Computed values

Calculations on CuAu-type GaInP₂ with LDA yield a conventional cell volume (4 atoms) of 88.81 Å³.
With r2SCAN, we obtain for Ca6SnSiO2 [Fm-3m] a conventional cell volume of 868.0 Å³ and a number of formula units Z of 4.
Calculations on hexagonal disilver oxide [P3̄m1, #164] with MACE-MPA-0 (machine-learned potential) yield a conventional cell volume of 43.51 Å³ and a number of atoms in the cell of 3.
With r2SCAN, we obtain for LuMoO4 [P-1] a conventional cell volume of 149.9 Å³, a number of atoms in the cell of 12 and a volume per atom of 12.49 Å³.
Calculations on Mn₄YCaGe₄ [P4/mmm, #123] with r2SCAN yield a conventional cell volume of 184.8 Å³ and a number of formula units Z of 1.
With r2SCAN+SOC, we obtain for CdCu₄Sc [F4̄3m, #216] a conventional cell volume (Z = 4) of 341.7 Å³.
Calculations on alpha-calcium tetraborate with vdW-DF3-opt2 yield a conventional cell volume of 942.7 Å³ and a number of atoms in the cell of 96.
With PBE, we obtain for distrontium copper trioxide [Immm, #71] a conventional cell volume of 179.5 Å³, a number of formula units Z of 2 and a volume per atom of 14.95 Å³.